1. SeO2 in Ama2: PBEsol cell volume 178.2 Å³, number of formula units Z 4
2. V9Ir in C2/m: r2SCAN cell volume 264.5 Å³, number of atoms in the cell 20, volume per atom 13.23 Å³
3. NaSrGaH6 in P-31c: r2SCAN+rVV10 cell volume 232.9 Å³, number of formula units Z 2, volume per atom 12.94 Å³
4. MgIr5Be2B2 in Cmmm: PBEsol cell volume (20 atoms) 236.8 Å³, volume per atom 11.84 Å³
5. Sc2ZnSb4 in P-4m2: r2SCAN cell volume (7 atoms) 170.5 Å³
6. Sn5Si7 in Cm: LDA cell volume 629.5 Å³, number of formula units Z 2
7. VNiSi3 in Cmmm: r2SCAN cell volume (Z = 4) 283.5 Å³
8. ZrMo3N in P4/mmm: r2SCAN cell volume (Z = 1) 73.20 Å³
9. InGaAl2SbAs3 in Pm: LDA cell volume 200.1 Å³, number of formula units Z 1, volume per atom 25.01 Å³
10. NiAg6Al in P4/mmm: EAM (force field) cell volume (Z = 1) 130.8 Å³
11. PbCdS2 in I-42d: r2SCAN cell volume 434.9 Å³, number of atoms in the cell 16
12. CsRbS in F-43m: LDA cell volume 457.3 Å³, number of formula units Z 4
13. CeNiCd in P-62m: r2SCAN+rVV10 cell volume 180.0 Å³, number of atoms in the cell 9
14. Hf4InGaN2 in P-6m2: r2SCAN-L cell volume 128.5 Å³, number of formula units Z 1
15. TbCr3Te3 in P-3m1: r2SCAN cell volume 175.1 Å³, number of atoms in the cell 7, volume per atom 25.02 Å³
16. MgAu2O3 in P6322: r2SCAN cell volume (24 atoms) 306.7 Å³, volume per atom 12.78 Å³
17. ferberite (FeWO4): PBE cell volume (Z = 2) 134.8 Å³
18. CdMg3S3Se in Pmm2: r2SCAN cell volume (8 atoms) 193.2 Å³
19. ZnWN2 in P63mc: r2SCAN cell volume 84.40 Å³, number of atoms in the cell 8, volume per atom 10.55 Å³
20. GeSiS4 in I-4: PET-OMat-S (machine-learned potential) cell volume 293.4 Å³, number of formula units Z 2, volume per atom 24.45 Å³
21. LiN in Pmmm: r2SCAN cell volume (Z = 2) 36.12 Å³, volume per atom 9.030 Å³
22. Ag2HgSnSeS3 in Cm: r2SCAN cell volume 408.0 Å³, number of atoms in the cell 16
23. V3Si5Ge in C2: PBEsol cell volume 231.0 Å³, number of formula units Z 2
24. K2ScH5 in P4/mmm: PBEsol cell volume (8 atoms) 151.1 Å³
25. ordered Sr0.5Ca0.5CuP in P-3m1: HSE06 cell volume 118.3 Å³, number of atoms in the cell 6
26. CrSb2 in Pnnm: MACE-MPA-0 (machine-learned potential) cell volume 137.1 Å³, number of formula units Z 2, volume per atom 22.85 Å³
27. Mn2Hg2SeTe3 in P3m1: PBEsol (remark: not the ground state) cell volume 247.8 Å³, number of atoms in the cell 8, volume per atom 30.97 Å³
28. Cr2Ir2C in R-3m: PBEsol cell volume (hexagonal axes) 167.3 Å³, number of formula units Z 3
29. demicheleite-(Cl) (BiSCl): r2SCAN+D3 cell volume 309.7 Å³, number of formula units Z 4
30. KCrSb2S7 in C2: PBEsol cell volume 606.1 Å³, number of atoms in the cell 22
31. Mg3GeBr3 in Pm-3m: PBEsol cell volume (7 atoms) 168.2 Å³
32. LiN3 in R-3m: LDA cell volume (hexagonal axes, 12 atoms) 121.4 Å³